1. a-SiO₂/largely crystalline HfO₂ with a mixed SrO_x–EuO_x layer (75% Sr, 25% Eu): r2SCAN with HSE06's opening (remark: a learned potential made the glass; 4f levels left out) computed band gap Eg of the slab 4.856 eV